Calculated properties

Within PBEsol, delta-NbN is found to have a volume of the unit cell (Z = 4) of 84.02 Å³ and a volume per atom of 10.50 Å³.
SrLa₂CuO₅ in Pnma, No. 62 was studied in r2SCAN, where its volume of the unit cell equals 565.2 Å³ and its number of atoms in the cell equals 36.
HgIn₂Se₂ in R3̄m, No. 166 was studied in mBEEF, where its volume of the unit cell (hexagonal axes, Z = 3) equals 531.5 Å³.
Within PBE, zinc-blende GaAs in F-43m is found to have a volume of the unit cell (8 atoms) of 190.1 Å³ and a volume per atom of 23.76 Å³.
Ba₂Mg(CO₃)₂(C₂O₄) in P1̄, No. 2 was studied in PBE0, where its volume of the unit cell equals 218.4 Å³ and its number of atoms in the cell equals 17.
SnTiC2 in R-3m was studied in LDA, where its volume of the unit cell (hexagonal axes, 12 atoms) equals 134.4 Å³.
Sr₁₂Ag₂TlIn in Cmmm, No. 65 was studied in r2SCAN, where its volume of the unit cell equals 1395 Å³ and its number of atoms in the cell equals 32.
Within r2SCAN+rVV10, Ge₅F₁₂ in P2₁/c, No. 14 is found to have a volume of the unit cell of 482.1 Å³, a number of atoms in the cell of 34 and a volume per atom of 14.18 Å³.